Sr4PtZn3 [Pmm2, No. 25] by r2SCAN => states at the Fermi level 0.67 per eV per atom
Nb8Fe [Fmmm, No. 69], at 8 GPa by r2SCAN => volume 16.4 Å³/atom